Simulation summary

Calculations on MnBiBa2O6 (Fm-3m) with r2SCAN+U yield a barium electric field gradient (Vzz) of 0.06 ×10²¹ V/m², an asymmetry parameter η of the Ba EFG tensor of 0.00, a modulus of the barium nuclear quadrupole coupling e²Qq/h of 0.369 MHz, a highest Ba NQR frequency of 0.184 MHz, a manganese electric field gradient (Vzz) of 0.00 ×10²¹ V/m² and an oxygen electric field gradient (Vzz) of 13.3 ×10²¹ V/m².